At the r²SCAN and r²SCAN+rVV10 level, trigonal WMoTe$_3$Se [P3m1] shows an ε$_∞$ of 14.5, an ε$_{ionic}$ of 0.80, a refractive index of 3.81, a double refraction of 1.394, an electronic zero-frequency reflectivity R(0) of 0.341 and an electronic dipole polarizability of 28.5 Å³ per formula unit.

According to HSE, rhombohedral YInTe$_2$ [R$\bar{3}$m] has an ε$_∞$ of 9.48, a min ω$_{opt}$(Γ) of 49 1/cm and a frequency of the highest optical mode at the Γ point (LO–TO splitting included) of 194 1/cm.

According to HSE, monoclinic Cu$_2$Mg$_{11}$O$_{13}$ [C2/m] has an ε$_∞$ of 3.38, a refractive index of 1.84, a double refraction of 0.127, an electronic zero-frequency reflectivity R(0) of 0.087 and an electronic dipole polarizability of 25.7 Å³ per formula unit.

At the HSE level, orthorhombic NbVO$_4$ [C222$_1$] shows an ε$_∞$ of 5.10, a refractive index of 2.26, a double refraction of 0.116, an electronic zero-frequency reflectivity R(0) of 0.149 and an electronic dipole polarizability of 10.1 Å³ per formula unit.

According to r²SCAN and r²SCAN+rVV10, monoclinic Sr$_2$CaAl$_2$As$_4$ [C2/m] has an ε$_∞$ of 9.00, an ε$_{ionic}$ of 7.79, a refractive index of 3.00, a double refraction of 0.230, an electronic zero-frequency reflectivity R(0) of 0.250 and an electronic dipole polarizability of 39.0 Å³ per formula unit.

According to HSE, orthorhombic (NH$_4$)$_2$VOF$_4$ [Pna2$_1$] has an ε$_∞$ of 2.37, a refractive index of 1.54, a double refraction of 0.030, an electronic zero-frequency reflectivity R(0) of 0.045 and an electronic dipole polarizability of 9.45 Å³ per formula unit.

At the HSE level, ZnGaPS [R3m] shows an ε$_∞$ of 6.86, a refractive index of 2.62, a double refraction of 0.059, an electronic zero-frequency reflectivity R(0) of 0.200 and an electronic dipole polarizability of 12.6 Å³ per formula unit.

According to r²SCAN, wurtzite-stannite Cu$_2$HgSiS$_4$ has an ε$_∞$ of 8.08, an ε$_{ionic}$ of 4.44, a refractive index of 2.84, a double refraction of 0.166, an electronic zero-frequency reflectivity R(0) of 0.230 and an electronic dipole polarizability of 25.8 Å³ per formula unit.

At the HSE level, monoclinic Pd$_2$HfF$_8$ [C2/m] shows an ε$_∞$ of 2.77, a refractive index of 1.66, a double refraction of 0.148, an electronic zero-frequency reflectivity R(0) of 0.062 and an electronic dipole polarizability of 13.6 Å³ per formula unit.

According to HSE, triclinic Ca$_2$MgFe(CO$_3$)$_4$ [P$\bar{1}$] has an ε$_∞$ of 2.71, a refractive index of 1.65, a double refraction of 0.184, an electronic zero-frequency reflectivity R(0) of 0.060 and an electronic dipole polarizability of 18.8 Å³ per formula unit.

As measured, K2TiF6 (P-3m1) has a refractive index of 1.475 (at 589 nm). According to r²SCAN, hexagonal K$_2$TiF$_6$ [P6$_3$mc] has an ε$_∞$ of 2.19, an ε$_{ionic}$ of 5.27, a refractive index of 1.48, a double refraction of 0.015, an electronic zero-frequency reflectivity R(0) of 0.038 and an electronic dipole polarizability of 9.10 Å³ per formula unit.

According to HSE, monoclinic ZnMnGa$_4$S$_8$ [C2] has an ε$_∞$ of 5.21, a refractive index of 2.28, a double refraction of 0.018, an electronic zero-frequency reflectivity R(0) of 0.153 and an electronic dipole polarizability of 41.8 Å³ per formula unit.

At the r²SCAN and r²SCAN+rVV10 level, orthorhombic Sr$_2$GeS$_4$ [Ama2] shows an ε$_∞$ of 4.67, an ε$_{ionic}$ of 5.65, a refractive index of 2.16, a double refraction of 0.066, an electronic zero-frequency reflectivity R(0) of 0.135 and an electronic dipole polarizability of 23.4 Å³ per formula unit.

According to HSE, tetragonal Ca$_2$MnF$_6$ [P4$_2$/mnm] has an ε$_∞$ of 2.05, a refractive index of 1.43, a double refraction of 0.029, an electronic zero-frequency reflectivity R(0) of 0.031 and an electronic dipole polarizability of 8.28 Å³ per formula unit.

According to r²SCAN, rhombohedral SrTa$_2$O$_3$(PO$_4$)$_2$ [R$\bar{3}$m] (remark: has imaginary modes) has an ε$_∞$ of 3.49, a refractive index of 1.87, a double refraction of 0.084, an electronic zero-frequency reflectivity R(0) of 0.092, an electronic dipole polarizability of 24.1 Å³ per formula unit and a frequency of the highest polar LO mode of 1222 1/cm.

At the r²SCAN and r²SCAN+rVV10 level, Sr4Bi2O [I4mm] shows an ε$_∞$ of 8.10, an ε$_{ionic}$ of 14.5, a refractive index of 2.85, a double refraction of 0.110, an electronic zero-frequency reflectivity R(0) of 0.230 and an electronic dipole polarizability of 36.7 Å³ per formula unit.

At the r²SCAN level, cubic TiAuIn [F$\bar{4}$3m] shows an ε$_∞$ of 24.7, an ε$_{ionic}$ of 4.38, a refractive index of 4.97, a double refraction of 0.000, an electronic zero-frequency reflectivity R(0) of 0.442 and an electronic dipole polarizability of 13.2 Å³ per formula unit.

According to r²SCAN and HSE06, monoclinic Sr$_2$FeN$_2$ [C2/m] has an ε$_∞$ of 6.28, an ε$_{ionic}$ of 10.6, a refractive index of 2.51, a double refraction of 0.331, an electronic zero-frequency reflectivity R(0) of 0.185 and an electronic dipole polarizability of 13.9 Å³ per formula unit.

At the r²SCAN level, tetragonal GaOF [P4$_1$2$_1$2] shows an ε$_∞$ of 2.92, an ε$_{ionic}$ of 4.75, a refractive index of 1.71, a double refraction of 0.066, an electronic zero-frequency reflectivity R(0) of 0.068 and an electronic dipole polarizability of 3.11 Å³ per formula unit.

At the HSE level, monoclinic BiS$_2$ [P2$_1$] shows an ε$_∞$ of 11.3, a refractive index of 3.36, a double refraction of 0.246, an electronic zero-frequency reflectivity R(0) of 0.293 and an electronic dipole polarizability of 13.3 Å³ per formula unit.

At the r²SCAN level, monoclinic LiNb$_3$O$_8$ [C2/c] shows an ε$_∞$ of 5.19, an ε$_{ionic}$ of 24.9, a refractive index of 2.28, a double refraction of 0.157, an electronic zero-frequency reflectivity R(0) of 0.152 and an electronic dipole polarizability of 19.2 Å³ per formula unit.